First-principles data

At the r2SCAN0 level, Ga2(BO3)F3 [#155] shows a unit-cell volume (hexagonal axes, Z = 3) of 251.1 Å³ and a volume per atom of 9.300 Å³.

According to r2SCAN+rVV10, K2MnSe2 [#72] has a conventional cell volume of 586.8 Å³, a number of formula units Z of 4 and a volume per atom of 29.34 Å³.

According to PET-MAD-S 1.6 (machine-learned potential), Na2CdGeS4 [I-42m] has a cell volume of 399.4 Å³ and a number of atoms in the cell of 16.

At the DFT-PBEsol level, Cs3LuF6 [#225] shows a volume of the unit cell (Z = 4) of 939.8 Å³ and a volume per atom of 23.49 Å³.

At the DFT (r2SCAN) level, cobalt monoboride [#62] shows a cell volume (8 atoms) of 60.40 Å³.

According to GAM, Mg2STe [P3m1] has a unit-cell volume of 230.3 Å³ and a number of atoms in the cell of 8.

According to r2SCANh, TiGeO4 [Cmmm] has a unit cell volume of 117.4 Å³ and a number of atoms in the cell of 12.

According to r2SCAN+rVV10, AuSn2Sb2 [#55] has a cell volume (Z = 2) of 260.1 Å³.

According to GFN1-xTB (tight binding), 2H-tungsten(IV) sulfide [#194] has a cell volume V of 102.5 Å³ and a number of formula units Z of 2.

According to DFT (r2SCAN), RbSb(PF6)F3 [#160] has a unit-cell volume (hexagonal axes) of 677.9 Å³ and a number of atoms in the cell of 36.

According to DFT (r2SCAN), Ta5Au4C3 [#166] has a unit-cell volume (hexagonal axes) of 528.1 Å³ and a number of atoms in the cell of 36.

According to DFT (r2SCAN), Ba2Nb2O5N [Cmcm] has a cell volume V of 1150 Å³, a number of atoms in the cell of 80 and a volume per atom of 14.38 Å³.

According to AM05, SnSiGe2 [Pmn21] has a cell volume V (8 atoms) of 201.3 Å³.

At the PET-MAD-S 1.6 (machine-learned potential) level, NaLi3Be2S4 [#8] shows a unit-cell volume (20 atoms) of 314.7 Å³ and a volume per atom of 15.74 Å³.

According to r2SCAN+rVV10, NbWSTe3 [#156] has a unit cell volume (6 atoms) of 146.2 Å³ and a volume per atom of 24.36 Å³.

According to DFT-PBEsol, strontium boride [#221] has a volume of the unit cell of 72.59 Å³ and a number of atoms in the cell of 7.